Rh₅RuY₆ in Cmmm was studied in r2SCAN, where its permittivity at 633 nm (ε1) equals -4.4 and its permittivity at 633 nm (ε2) equals 9.8.
Pd₂CuRb₂S₄ in Cmcm was studied in r2SCAN+rVV10 (remark: the magnetic order is undecided), where its largest atomic moment equals 0.38 μB, its magnetisation equals 0.00 T and its lead of parallel spins over the best other order equals -1 meV per magnetic atom.
Within r2SCAN, Sc12Cu6Sn in Im-3 is found to have a permittivity at 633 nm (ε1) of -5.0 and a permittivity at 633 nm (ε2) of 21.
Zn₁₆CuHf₂ in R3m was studied in r2SCAN, where its permittivity at 633 nm (ε1) equals 5.7 and its permittivity at 633 nm (ε2) equals 27.
Within r2SCAN, a (111)-oriented surface of NaCl-type ytterbium monosulfide (half a layer of S termination above Yb) is found to have a surface energy of 1.60 J/m².
(MgO)₀.₆₅₉(Al₂O₃)₀.₁₉₈(TiO₂)₀.₀₈₄(SiO₂)₀.₀₆ glass was studied in r2SCAN (remark: a learned potential made the glass), where its calculated gap with tail states equals 3.353 eV.
Hf3Sn in Pm-3m (on the lattice of Ti3Sn) was studied in r2SCAN, where its mean distance to the nearest neighbour equals 2.938 Å and its mean distance from the Hf site to its 12 nearest neighbours equals 2.938 Å.
Within HSE06, an interstitial H atom (Hᵢ) in scandium sesquisulfide (Sc₂S₃) in C2/m is found to have a transition level above valence band (+1/0) of 1.90 eV and a transition level below conduction band (+1/0) of 0.01 eV.
Al₃CuNi₄ in P4/mmm was studied in r2SCAN, where its mean Bader basin volume (Ni) equals 16.0 Å³, its mean Bader basin volume (Cu) equals 11.2 Å³ and its mean Bader basin volume (Al) equals 5.6 Å³.
GdPdSb in F-43m was studied in HSE06, where its lowest optical phonon at the zone centre (negative if imaginary) equals 139.2 cm⁻¹.
Within HSE06, Te replacing Ga (Te(Ga)) in Ga₄₀O₆₀ glass (at.%) (remark: this method missed its lab check; a learned potential made the glass) is found to have a standard deviation over sites of the vertical level above valence band (charge +2 to +3) of 0.55 eV, a standard deviation over sites of the vertical level above valence band (charge +2 to +1) of 0.37 eV and a standard deviation over sites of the vertical level above valence band (charge 0 to +1) of 0.24 eV.
AlGaCoS₄ in P4₁22 was studied in r2SCAN, where its density equals 3.77 g/cm³.